First-principles data

Formula  Space group  Functional  Result
GeSiTe<sub>3</sub>  P-31m  the RPA on formation and cohesion (on r2SCAN's orbitals)  RPA atomization energy per atom 3.03 eV atom⁻¹; energy of formation from the elements within the RPA -0.037 eV atom⁻¹
InCa  I4/mmm  the RPA on formation and cohesion (on r2SCAN's orbitals)  RPA atomization energy per atom 2.46 eV atom⁻¹
Fe2CoAl  F-43m  the RPA on formation and cohesion (on r2SCAN's orbitals)  RPA atomization energy per atom 4.18 eV atom⁻¹
Li<sub>2</sub>B<sub>2</sub>S<sub>5</sub>  Cmcm  the RPA on formation and cohesion (on r2SCAN's orbitals)  RPA atomization energy per atom 3.93 eV atom⁻¹; energy of formation from the elements within the RPA -0.85 eV atom⁻¹